Ag2HfF7 (C2/c) by r2SCAN shifted to the HSE06 gap -> computed blueshift of the absorption onset from the bandgap 0.18 eV, direct absorption onset at α = 10 μm⁻¹ 0.97 eV
Cu3Ba2LiO6 (Fmmm) by r2SCAN shifted to the HSE06 gap -> computed blueshift of the absorption onset from the bandgap 0.07 eV, direct absorption onset at α = 10 μm⁻¹ 2.29 eV, coefficient of direct absorption for 589 nm light 0.95 per μm, limiting efficiency of a 0.5-micrometre-thick solar cell based on the direct absorption spectrum 13.7 %
Bi2Ca4Te (I-42d) by r2SCAN shifted to the HSE06 gap + SOC -> computed blueshift of the absorption onset from the bandgap 0.13 eV, direct absorption onset at α = 10 μm⁻¹ 1.73 eV, coefficient of direct absorption for 589 nm light 25 per μm, limiting efficiency of a 0.5-micrometre-thick solar cell based on the direct absorption spectrum 29.8 %
CdTe (P42/mnm) by r2SCAN shifted to the HSE06 gap + SOC -> computed blueshift of the absorption onset from the bandgap 0.10 eV, direct absorption onset at α = 10 μm⁻¹ 2.86 eV, coefficient of direct absorption for 589 nm light 4.2 per μm, limiting efficiency of a 0.5-micrometre-thick solar cell based on the direct absorption spectrum 29.4 %
orthorhombic Sr2Si by r2SCAN shifted to the HSE06 gap -> computed blueshift of the absorption onset from the bandgap 0.03 eV, direct absorption onset at α = 10 μm⁻¹ 1.64 eV, coefficient of direct absorption for 589 nm light 51 per μm, limiting efficiency of a 0.5-micrometre-thick solar cell based on the direct absorption spectrum 25.1 %
SmTbGeCl2 (P3m1) by r2SCAN+rVV10 shifted to the HSE06 gap (remark: 4f levels left out) -> computed blueshift of the absorption onset from the bandgap 0.46 eV, direct absorption onset at α = 10 μm⁻¹ 0.91 eV, coefficient of direct absorption for 589 nm light 35 per μm, limiting efficiency of a 0.5-micrometre-thick solar cell based on the direct absorption spectrum 6.2 %
NpMg2AgO6 (R3) by r2SCAN shifted to the HSE06 gap + SOC -> computed blueshift of the absorption onset from the bandgap 0.05 eV, direct absorption onset at α = 10 μm⁻¹ 1.89 eV, coefficient of direct absorption for 589 nm light 33 per μm, limiting efficiency of a 0.5-micrometre-thick solar cell based on the direct absorption spectrum 21.7 %
Cr2YBaO8 (C2) by r2SCAN+U shifted to the HSE06 gap -> computed blueshift of the absorption onset from the bandgap 0.04 eV, direct absorption onset at α = 10 μm⁻¹ 1.83 eV, coefficient of direct absorption for 589 nm light 13 per μm, limiting efficiency of a 0.5-micrometre-thick solar cell based on the direct absorption spectrum 17.2 %
TiH2I3 (P63/mmc) by r2SCAN+U+rVV10 shifted to the HSE06 gap -> computed blueshift of the absorption onset from the bandgap 0.13 eV, direct absorption onset at α = 10 μm⁻¹ 2.82 eV, coefficient of direct absorption for 589 nm light 0.00 per μm, limiting efficiency of a 0.5-micrometre-thick solar cell based on the direct absorption spectrum 13.0 %
Cr3Al2CuSe8 (R3m) by r2SCAN shifted to the HSE06 gap -> computed blueshift of the absorption onset from the bandgap 0.29 eV, direct absorption onset at α = 10 μm⁻¹ 1.98 eV, coefficient of direct absorption for 589 nm light 13 per μm, limiting efficiency of a 0.5-micrometre-thick solar cell based on the direct absorption spectrum 22.2 %
CoCu2HoRa2O7 (Pmmm) by r2SCAN+U shifted to the HSE06 gap (remark: 4f levels left out) -> computed blueshift of the absorption onset from the bandgap 0.59 eV, direct absorption onset at α = 10 μm⁻¹ 2.48 eV, coefficient of direct absorption for 589 nm light 0.084 per μm, limiting efficiency of a 0.5-micrometre-thick solar cell based on the direct absorption spectrum 12.4 %
AuAlS2 (P63/mmc) by r2SCAN shifted to the HSE06 gap -> computed blueshift of the absorption onset from the bandgap 0.47 eV, direct absorption onset at α = 10 μm⁻¹ 3.25 eV, coefficient of direct absorption for 589 nm light 0.00 per μm, limiting efficiency of a 0.5-micrometre-thick solar cell based on the direct absorption spectrum 4.7 %
CoCrF6 (P-1) by r2SCAN+U shifted to the HSE06 gap -> computed blueshift of the absorption onset from the bandgap 0.04 eV, direct absorption onset at α = 10 μm⁻¹ 2.70 eV, coefficient of direct absorption for 589 nm light 0.00 per μm, limiting efficiency of a 0.5-micrometre-thick solar cell based on the direct absorption spectrum 9.9 %
HgAsP (P3m1) by r2SCAN+rVV10 shifted to the HSE06 gap -> computed blueshift of the absorption onset from the bandgap 0.53 eV, direct absorption onset at α = 10 μm⁻¹ 1.61 eV, coefficient of direct absorption for 589 nm light 39 per μm, limiting efficiency of a 0.5-micrometre-thick solar cell based on the direct absorption spectrum 14.9 %
WO3 (P63/mcm) by r2SCAN shifted to the HSE06 gap -> computed blueshift of the absorption onset from the bandgap 1.07 eV, direct absorption onset at α = 10 μm⁻¹ 3.73 eV, coefficient of direct absorption for 589 nm light 0.00 per μm, limiting efficiency of a 0.5-micrometre-thick solar cell based on the direct absorption spectrum 1.9 %
KZrS2F (P21/m) by r2SCAN shifted to the HSE06 gap -> computed blueshift of the absorption onset from the bandgap 0.25 eV, direct absorption onset at α = 10 μm⁻¹ 2.91 eV, coefficient of direct absorption for 589 nm light 0.00 per μm, limiting efficiency of a 0.5-micrometre-thick solar cell based on the direct absorption spectrum 6.4 %
BaRuAs2O8 (P-3) by r2SCAN shifted to the HSE06 gap -> computed blueshift of the absorption onset from the bandgap 0.00 eV, direct absorption onset at α = 10 μm⁻¹ 1.95 eV, limiting efficiency of a 0.5-micrometre-thick solar cell based on the direct absorption spectrum 17.6 %
RuNaKCl6 (P-31c) by r2SCAN+rVV10 shifted to the HSE06 gap -> computed blueshift of the absorption onset from the bandgap 0.03 eV, direct absorption onset at α = 10 μm⁻¹ 1.96 eV, coefficient of direct absorption for 589 nm light 0.12 per μm, limiting efficiency of a 0.5-micrometre-thick solar cell based on the direct absorption spectrum 12.1 %
BaWF7 (P21/m) by r2SCAN+U shifted to the HSE06 gap -> computed blueshift of the absorption onset from the bandgap 3.24 eV, direct absorption onset at α = 10 μm⁻¹ 6.30 eV, coefficient of direct absorption for 589 nm light 0.73 per μm, limiting efficiency of a 0.5-micrometre-thick solar cell based on the direct absorption spectrum 2.3 %
PuLi2Cs2O6 (R-3m) by r2SCAN shifted to the HSE06 gap -> computed blueshift of the absorption onset from the bandgap 1.13 eV, direct absorption onset at α = 10 μm⁻¹ 3.70 eV, coefficient of direct absorption for 589 nm light 0.00 per μm, limiting efficiency of a 0.5-micrometre-thick solar cell based on the direct absorption spectrum 3.0 %
CrBaSe2F (P21/m) by r2SCAN shifted to the HSE06 gap -> computed blueshift of the absorption onset from the bandgap 0.57 eV, direct absorption onset at α = 10 μm⁻¹ 2.39 eV, coefficient of direct absorption for 589 nm light 0.00 per μm, limiting efficiency of a 0.5-micrometre-thick solar cell based on the direct absorption spectrum 13.0 %
MnNpO4(OH)2 (P-1) by r2SCAN shifted to the HSE06 gap -> computed blueshift of the absorption onset from the bandgap 0.13 eV, direct absorption onset at α = 10 μm⁻¹ 2.70 eV, coefficient of direct absorption for 589 nm light 0.00 per μm, limiting efficiency of a 0.5-micrometre-thick solar cell based on the direct absorption spectrum 16.5 %
Gd2ReO5 (P4/n) by r2SCAN shifted to the HSE06 gap -> computed blueshift of the absorption onset from the bandgap 0.46 eV, direct absorption onset at α = 10 μm⁻¹ 3.69 eV, coefficient of direct absorption for 589 nm light 0.0077 per μm, limiting efficiency of a 0.5-micrometre-thick solar cell based on the direct absorption spectrum 10.0 %
Sn4Ca4Ba3 (Immm) by r2SCAN shifted to the HSE06 gap -> computed blueshift of the absorption onset from the bandgap 0.23 eV, direct absorption onset at α = 10 μm⁻¹ 1.39 eV, coefficient of direct absorption for 589 nm light 56 per μm, limiting efficiency of a 0.5-micrometre-thick solar cell based on the direct absorption spectrum 7.4 %